First-principles data

r2SCAN predicts that AgZn<sub>2</sub>AlS<sub>4</sub> [I-42m] (remark: signs depend on the cell's orientation) has an e14 coefficient of -0.20 C/m2 and an e36 coefficient of -0.11 C/m2.
r2SCAN predicts that MgZnSi<sub>2</sub>As<sub>4</sub> [I-4] (remark: signs depend on the cell's orientation) has an e14 coefficient of 0.04 C/m2, an e15 coefficient of 0.05 C/m2, an e31 coefficient of 0.04 C/m2 and an e36 coefficient of -0.03 C/m2.
r2SCAN+rVV10 and r2SCAN predicts that TiGeSe<sub>4</sub> [Cmc2<sub>1</sub>] (remark: signs depend on the cell's orientation) has an e15 coefficient of 0.12 C/m2, an e24 coefficient of 0.14 C/m2, an e31 coefficient of 0.00 C/m2, an e32 coefficient of 0.09 C/m2 and an e33 coefficient of 0.08 C/m2.
r2SCAN gives BaSrCu2S2F2 [P4mm] (remark: signs depend on the cell's orientation) an e15 coefficient of -0.16 C/m2, an e31 coefficient of -0.20 C/m2 and an e33 coefficient of -0.04 C/m2.
r2SCAN+rVV10 and r2SCAN predicts that MgCdTe<sub>2</sub> [P3m1] (remark: signs depend on the cell's orientation) has an e15 coefficient of 0.09 C/m2, an e22 coefficient of 0.01 C/m2, an e31 coefficient of 0.11 C/m2 and an e33 coefficient of -0.20 C/m2.
r2SCAN predicts that Zn(OH)2 [P212121] (remark: signs depend on the cell's orientation) has an e14 coefficient of -0.27 C/m2, an e25 coefficient of -0.22 C/m2 and an e36 coefficient of -0.16 C/m2.
r2SCAN gives LaWBO<sub>6</sub> [P2<sub>1</sub>] (remark: signs depend on the cell's orientation) an e14 coefficient of -0.10 C/m2, an e16 coefficient of -0.21 C/m2, an e21 coefficient of -0.06 C/m2, an e22 coefficient of -1.58 C/m2, an e23 coefficient of 0.18 C/m2 and an e25 coefficient of 0.08 C/m2.
r2SCAN gives Zn<sub>3</sub>TeS<sub>2</sub> [Cc] (remark: signs depend on the cell's orientation) an e11 coefficient of 0.00 C/m2, an e12 coefficient of -0.01 C/m2, an e13 coefficient of -0.01 C/m2, an e15 coefficient of 0.00 C/m2, an e24 coefficient of 0.01 C/m2 and an e26 coefficient of -0.02 C/m2.
r2SCAN predicts that Nd<sub>3</sub>AgSiS<sub>7</sub> [P6<sub>3</sub>] (remark: signs depend on the cell's orientation) has an e14 coefficient of 0.15 C/m2, an e15 coefficient of 0.26 C/m2, an e31 coefficient of 0.35 C/m2 and an e33 coefficient of -0.56 C/m2.
r2SCAN+rVV10 and r2SCAN predicts that Ag2MgGeTe4 [I-42m] (remark: signs depend on the cell's orientation) has an e14 coefficient of -0.07 C/m2 and an e36 coefficient of -0.08 C/m2.
r2SCAN+rVV10 and r2SCAN gives TeSe<sub>3</sub>O [P1] (remark: signs depend on the cell's orientation) an e31 coefficient of -0.02 C/m2, an e32 coefficient of 0.01 C/m2, an e33 coefficient of 0.24 C/m2, an e34 coefficient of 0.21 C/m2, an e35 coefficient of -0.09 C/m2 and an e36 coefficient of -0.09 C/m2.
r2SCAN+rVV10 and r2SCAN gives orthorhombic SiP [Cmc2<sub>1</sub>] (remark: signs depend on the cell's orientation) an e15 coefficient of 0.01 C/m2, an e24 coefficient of 0.02 C/m2, an e31 coefficient of 0.00 C/m2, an e32 coefficient of 0.00 C/m2 and an e33 coefficient of 0.03 C/m2.
r2SCAN and HSE06 predicts that MgPt<sub>3</sub>(SO<sub>4</sub>)<sub>6</sub> [R3] (remark: signs depend on the cell's orientation) has an e11 coefficient of 0.08 C/m2, an e14 coefficient of -0.05 C/m2, an e15 coefficient of -0.06 C/m2, an e22 coefficient of -0.01 C/m2, an e31 coefficient of 0.02 C/m2 and an e33 coefficient of 0.26 C/m2.
r2SCAN predicts that HgZnS<sub>2</sub> [Pna2<sub>1</sub>] (remark: signs depend on the cell's orientation) has an e15 coefficient of 0.25 C/m2, an e24 coefficient of 0.24 C/m2, an e31 coefficient of 0.29 C/m2, an e32 coefficient of 0.33 C/m2 and an e33 coefficient of -0.45 C/m2.
r2SCAN gives β-CdP<sub>2</sub> (remark: signs depend on the cell's orientation) an e14 coefficient of 0.01 C/m2.
r2SCAN gives BaYSi<sub>4</sub>N<sub>7</sub> [P6<sub>3</sub>mc] (remark: signs depend on the cell's orientation) an e15 coefficient of -0.15 C/m2, an e31 coefficient of -0.21 C/m2 and an e33 coefficient of 0.16 C/m2.
r2SCAN gives Ca3Ti2O7 [Imm2] (remark: signs depend on the cell's orientation) an e15 coefficient of -4.23 C/m2, an e24 coefficient of -0.63 C/m2, an e31 coefficient of -1.00 C/m2, an e32 coefficient of -0.37 C/m2 and an e33 coefficient of -8.16 C/m2.
r2SCAN gives KBPO<sub>4</sub>F [Cc] (remark: signs depend on the cell's orientation) an e11 coefficient of 0.04 C/m2, an e12 coefficient of 0.09 C/m2, an e13 coefficient of 0.01 C/m2, an e15 coefficient of 0.08 C/m2, an e24 coefficient of 0.03 C/m2 and an e26 coefficient of 0.14 C/m2.
r2SCAN gives K2Sn2O3 [I213] (remark: signs depend on the cell's orientation) an e14 coefficient of -0.04 C/m2.
r2SCAN+U and HSE06 gives Sr4LaMn5O13 [Pm] (remark: signs depend on the cell's orientation) an e31 coefficient of -0.03 C/m2, an e32 coefficient of -0.03 C/m2, an e33 coefficient of 0.19 C/m2 and an e35 coefficient of 0.00 C/m2.
r2SCAN and HSE06 predicts that La2MnO2Se2 [Cmc21] (remark: signs depend on the cell's orientation) has an e15 coefficient of 0.01 C/m2, an e24 coefficient of 0.06 C/m2, an e31 coefficient of -0.20 C/m2, an e32 coefficient of 0.06 C/m2 and an e33 coefficient of -0.61 C/m2.
r2SCAN+U predicts that Ca<sub>2</sub>W<sub>3</sub>O<sub>8</sub> [Cm] (remark: signs depend on the cell's orientation) has an e11 coefficient of -0.19 C/m2, an e12 coefficient of 0.06 C/m2, an e13 coefficient of 0.41 C/m2, an e15 coefficient of 0.24 C/m2, an e24 coefficient of -0.06 C/m2 and an e26 coefficient of -0.10 C/m2.
r2SCAN+U and HSE06 gives CuMgMn<sub>3</sub>O<sub>8</sub> [Cm] (remark: signs depend on the cell's orientation) an e31 coefficient of 0.00 C/m2, an e32 coefficient of -0.05 C/m2, an e33 coefficient of -0.45 C/m2 and an e35 coefficient of 0.04 C/m2.
r2SCAN+rVV10 and r2SCAN gives Bi2TeSe2 [R3m] (remark: signs depend on the cell's orientation) an e15 coefficient of -0.23 C/m2, an e22 coefficient of 0.23 C/m2, an e31 coefficient of -0.17 C/m2 and an e33 coefficient of -0.44 C/m2.